| compound | symmetry | system | theory | γ<sub>el</sub> [mJ/(mol K²)] |
|---|---|---|---|---|
| Mo2VSe6 | C2/m | - | PBEsol+DMFT | 19.503 |
| CoIn2 | I4/mcm | - | PBEsol+DMFT | 6.219 |
| Sc<sub>4</sub>PdPt<sub>3</sub> | R-3m | with the lattice vectors of Sc<sub>4</sub>PdNi<sub>3</sub> | PBEsol+DMFT | 11.944 |
| RhNi<sub>3</sub> | I4/mmm | (100) surface plane, 5.3 Å slab | PBEsol+DMFT | 71.48 |
| TiPt2Ni | P4/mmm | - | PBEsol+DMFT | 1.788 |
| TiCu2Ni2 | I4/mmm | - | PBEsol+DMFT | 15.130 |
| Nb<sub>3</sub>Fe<sub>3</sub>Ni<sub>3</sub>InGa<sub>2</sub> | Imm2 | - | PBEsol+DMFT | 73.01 |
| InMoN<sub>2</sub> | Pmm2 | - | PBEsol+DMFT | 4.460 |